Computed values

r2SCAN meta-GGA gives Sr8Ca2La (space group C2/m, No. 12) a principal EFG component Vzz at the Ca site of 0.26 ×10²¹ V/m², an EFG asymmetry (Ca) of 0.69, an abs(CQ) for Ca of 0.261 MHz, a max. NQR freq. (Ca) of 0.053 MHz, a principal EFG component Vzz at the La site of -1.74 ×10²¹ V/m² and an EFG asymmetry (La) of 0.59.